Calculated properties

DFT (PBEsol) predicts that ScPt3B (space group P4mm, tetragonal) has a unit cell volume (Z = 1) of 73.70 Å³ and a volume per atom of 14.74 Å³.
DFT (r2SCAN) predicts that BaPd2Au (space group R-3m, rhombohedral) has a volume of the conventional unit cell (hexagonal axes, 12 atoms) of 296.4 Å³.
DFT (r2SCAN) gives Nb2PdPt (space group Cmmm) a volume of the unit cell of 129.0 Å³ and a number of formula units Z of 2.
hybrid DFT (HSE06) predicts that InSnI3 (space group C2/m, monoclinic) has a conventional cell volume (20 atoms) of 876.5 Å³.
DFT (r2SCAN) gives monticellite (CaMgSiO4) (space group Pnma) a volume of the conventional unit cell of 339.9 Å³ and a number of formula units Z of 4.
SG4 gives RbNaMg2Sb2 (space group P4mm, tetragonal) a volume of the unit cell of 187.4 Å³ and a number of formula units Z of 1.
DFT (PBEsol) gives Li2AgPb (space group F-43m, cubic) a cell volume (Z = 4) of 289.6 Å³ and a volume per atom of 18.10 Å³.
MACE-MPA-0 (machine-learned potential) gives CaMgH4 (space group P21/m) a unit-cell volume of 129.9 Å³ and a number of formula units Z of 2.
DFT (PBEsol) gives Mg5S3Se2 (space group Cm) a conventional cell volume (20 atoms) of 478.5 Å³ and a volume per atom of 23.93 Å³.
LAK gives thallium arsenic selenide (Tl3AsSe3) (space group R3m, rhombohedral) a volume of the conventional unit cell (hexagonal axes) of 697.0 Å³ and a number of formula units Z of 3.
r²SCAN+rVV10 gives tin dioxide (SnO2) (space group Fdd2, orthorhombic) a unit cell volume of 1424 Å³, a number of formula units Z of 24 and a volume per atom of 19.78 Å³.
DFT (r2SCAN) gives BaAg3Te3 (space group P6_3/m, hexagonal) a unit cell volume of 481.6 Å³, a number of atoms in the cell of 14 and a volume per atom of 34.40 Å³.